Calculated properties

According to r²SCAN+rVV10, rhombohedral GePbC2 [R3m] has a unit cell volume (hexagonal axes, 12 atoms) of 183.3 Å³.

According to DFT-r2SCAN, La2CuN3 [Immm] has a volume of the conventional unit cell (Z = 2) of 180.4 Å³.

According to rSCAN, rock-salt VN [Fm-3m] has a unit cell volume of 68.77 Å³, a number of atoms in the cell of 8 and a volume per atom of 8.596 Å³.

At the r²SCAN0 level, Cs2NaLuCl6 double perovskite [Fm-3m] shows a unit-cell volume of 1212 Å³ and a number of formula units Z of 4.